First-principles data

Within DFT-PBEsol, VTaO₅ [Pmc2₁, #26] is found to have a conventional cell volume (14 atoms) of 217.3 Å³.
Within MACE-MPA-0 (machine-learned potential), Ni₂CoMn₂ [I4mm, #107] is found to have a conventional cell volume of 109.5 Å³ and a number of atoms in the cell of 10.
Mg3ZnS4 [Pm-3m] was studied in DFT (LDA), where its conventional cell volume (8 atoms) equals 131.7 Å³ and its volume per atom equals 16.47 Å³.
NiAu2Zn [Fm-3m] was studied in PET-OMat-S (machine-learned potential), where its conventional cell volume equals 241.5 Å³ and its number of formula units Z equals 4.
Within SevenNet-0 (machine-learned potential), Ti₃Si₃Mo₂Ru₄ [I4/mmm, #139] is found to have a conventional cell volume (24 atoms) of 334.7 Å³.
Within DFT-PBEsol, Sr₂NH [Fd-3m, #227] is found to have a conventional cell volume of 1220 Å³ and a number of formula units Z of 16.
In₄BP₂As₃ [R3m, #160] was studied in PET-OMAD-S (machine-learned potential), where its conventional cell volume (hexagonal axes) equals 725.0 Å³ and its number of atoms in the cell equals 30.
Within MS1, CuCaP [P6₃/mmc, #194] is found to have a conventional cell volume (6 atoms) of 112.0 Å³.
Within PET-OMAD-S (machine-learned potential), Al₃ScN₄ [Cm, #8] is found to have a conventional cell volume of 181.4 Å³, a number of formula units Z of 2 and a volume per atom of 11.34 Å³.
Cd₃Zr [Pm-3m, #221] was studied in DFT (r2SCAN), where its conventional cell volume equals 83.95 Å³ and its number of formula units Z equals 1.
Within HSEsol, Ta6GeSi2 [P-62m] is found to have a conventional cell volume (Z = 1) of 145.3 Å³.
Nb2Mo3 [C2/m] was studied in PET-OMat-S (machine-learned potential), where its conventional cell volume equals 166.9 Å³ and its number of formula units Z equals 2.